DFT results

r2SCAN+U predicts that Mn2Na3SbO6 in C2/m, no. 12 has an elastic constant (C46) of -4.0 GPa.